Calculated properties

[r2SCAN+rVV10 with HSE06 band edges] orthorhombic BaYAgSe3 (Cmcm, no. 63), Sr-on-Ag substitution, in the growth limit that most favours this defect: formation energy for E_F in the middle of the band gap = 3.12 eV
[r2SCAN with HSE06 band edges] orthorhombic SrZrF6 (Cmme, no. 67), F self-interstitial, in the growth limit that most favours this defect: formation energy for E_F in the middle of the band gap = 0.48 eV
[r2SCAN with HSE06 band edges] tetragonal MgGa2GeN4 (I-42m, no. 121), Mg-on-Ga antisite, in the growth limit that most favours this defect (remark: further charges may be stable): formation energy for E_F in the middle of the band gap = 0.92 eV
[r2SCAN+rVV10 with HSE06 band edges] Cd4Se3S (Pmn21), Cd vacancy, site 2a at 0 0.16 0, in the growth that favours it most (remark: further charges may be stable): formation energy for E_F in the middle of the band gap = 1.82 eV
[r2SCAN with HSE06 band edges] orthopyroxene MgGeO3, vacant O site, 8c site (0.03, 0.69, 0.49), most favorable growth conditions for this defect (remark: further charges may be stable): formation energy for E_F in the middle of the band gap = 0.91 eV
[r2SCAN with HSE06 band edges] BaAu2O4 (I41/a), N on O's site, in equilibrium with the phases into which the crystal would decompose: formation energy for E_F in the middle of the band gap = 3.49 eV
[r2SCAN with HSE06 band edges] AgCuIn2S4 (I-42m), Ag on Cu's site, in the growth that favours it most: formation energy for E_F in the middle of the band gap = 0.18 eV
[r2SCAN with HSE06 band edges] InVO4-III, vacant In site, in the growth limit that most favours this defect: formation energy for E_F in the middle of the band gap = 4.57 eV